Simulation summary

Cs2RhCl2F4 (I4/mmm) | r2SCAN | magnetisation 0.056 T
MnPd7Sb2As2 (I4/mmm) | r2SCAN | magnetisation 0.22 T | spin polarisation at Fermi level 9 %
Li2BaPaF8 (I-4) | r2SCAN | magnetisation 0.068 T
Mg30NiCoO32 (P4/mmm) | r²SCAN+U | magnetisation 0.020 T
Cu3Ti4O12 (Im-3) | r2SCAN | magnetisation 0.059 T | spin polarisation at Fermi level 94 %
ZnVP2O7 (P-1) | r²SCAN+U | magnetisation 0.29 T
Rb3YNp2S6 (C2/m) | r²SCAN+rVV10 | magnetisation 0.28 T
Ba2SrNbO6 (C2/m) | r2SCAN | magnetisation 0.071 T | spin polarisation at Fermi level -100 %
Co2Ni2Pt7 (P-1) | r2SCAN | magnetisation 0.65 T | spin polarisation at Fermi level -49 %
La5CuIn4 (P4/mmm) | r2SCAN | magnetisation 0.012 T | spin polarisation at Fermi level 5 %
Nb12In3Sb (Pmmm) | r2SCAN | magnetisation 0.067 T | spin polarisation at Fermi level 5 %
Y3FeB7 (Cmcm) | r2SCAN | magnetisation 0.054 T | spin polarisation at Fermi level -10 %
ScHfZr4Ge4 (P4/m) | r2SCAN | magnetisation 0.052 T | spin polarisation at Fermi level 12 %
SrCuMnSe3 (Cmcm) | r2SCAN | magnetisation 0.36 T | spin polarisation at Fermi level 90 %
In2PaBr6 (P21/c) | r²SCAN+rVV10 | magnetisation 0.037 T
triclinic Mn4Al11 | r2SCAN | magnetisation 0.12 T | spin polarisation at Fermi level 10 %